DFT-r2SCAN predicts that tetragonal Pd6MgY (P4/mmm, #123) has a principal EFG component Vzz at the Y site of -0.48 ×10²¹ V/m², an asymmetry parameter of the electric field gradient at Y of 0.00, a principal EFG component Vzz at the Mg site of -0.12 ×10²¹ V/m², an asymmetry parameter of the electric field gradient at Mg of 0.00, a Mg quadrupolar coupling constant CQ (absolute value) of 0.557 MHz and a highest Mg NQR frequency of 0.167 MHz.

r²SCAN+rVV10 predicts that GaCsS2-mC16 (130) (C2/c, #15) has a γ_surf of 0.3 J/m2.